DFT results

crystal  symmetry  theory  result
Ga3AlPBi3  Pmm2  HSE06 hybrid DFT  unit cell volume (8 atoms) 229.6 Å³; volume per atom 28.70 Å³
Hf4Ta4Mn3Ru5  P-43m  SevenNet-l3i5 (machine-learned potential)  cell volume V (16 atoms) 257.4 Å³
CrIr3  Pm-3m  optPBE-vdW  unit cell volume 56.45 Å³; number of atoms in the cell 4
Ge2Mg3N6Si  #157  PET-OMAD-S (machine-learned potential)  volume of the unit cell 139.3 Å³; number of formula units Z 1